formula & symmetry & method & unit cell volume [Å³] & number of atoms in the cell \\
\hline
K2AuTlO & No. 11 & r2SCAN+rVV10 & 275.8 & 10 \\